DFT results

Task: estimate the HSE06 result for Rb2HCl (P4/mmm).
Answer: cell volume 135.2 Å³ and number of atoms in the cell 4

Task: estimate the r2SCAN+rVV10 result for Nd3Zn3Ge4 (I-43d).
Answer: cell volume 844.8 Å³ and number of atoms in the cell 40

Task: estimate the PBE result for ordered GeS0.5Se0.5 (R-3m).
Answer: cell volume (hexagonal axes) 255.2 Å³, number of atoms in the cell 12 and volume per atom 21.27 Å³

Task: estimate the PET-MAD-S 1.6 (machine-learned potential) result for Rb2PdAsP (P21/m).
Answer: cell volume 298.1 Å³ and number of formula units Z 2

Task: estimate the PBEsol result for Si5C3 (P-43m).
Answer: cell volume 99.83 Å³ and number of atoms in the cell 8

Task: estimate the optB88-vdW result for NiPbF6 (R-3).
Answer: cell volume (hexagonal axes) 322.0 Å³ and number of formula units Z 3

Q: What does r2SCAN give for Sb4P3Se (Pm)?
A: The cell volume (8 atoms) is 197.8 Å³.

Q: What does PBEsol give for NbTi3O8 (Cmmm)?
A: The cell volume (Z = 2) is 257.0 Å³ and the volume per atom is 10.71 Å³.

Q: What does PBEsol give for Pb2HfTiO6 (Imm2)?
A: The cell volume is 262.2 Å³, the number of formula units Z is 2 and the volume per atom is 13.11 Å³.

Task: estimate the r2SCAN-L result for Ti2Cu2Si2AsP (P4mm).
Answer: cell volume 113.9 Å³, number of formula units Z 1 and volume per atom 14.24 Å³

Task: estimate the PBE+D3 result for antifluorite K2Te.
Answer: cell volume 527.6 Å³, number of formula units Z 4 and volume per atom 43.97 Å³

Q: What does r2SCAN give for K2NiZn6 (P321)?
A: The cell volume (Z = 3) is 701.7 Å³.

Q: What does CHGNet 0.3.0 (machine-learned potential) give for CsCo2S2 (I4/mmm)?
A: The cell volume (10 atoms) is 205.6 Å³ and the volume per atom is 20.56 Å³.

Q: What does r2SCAN+rVV10 give for La4IrTe3 (P2/c)?
A: The cell volume (Z = 2) is 525.8 Å³.

Task: estimate the r2SCAN result for La8RuRh5 (I-4).
Answer: cell volume 723.5 Å³ and number of formula units Z 2

Task: estimate the PBE+D3(BJ) result for HgBi2TiO6 (P4mm).
Answer: cell volume (10 atoms) 152.6 Å³ and volume per atom 15.26 Å³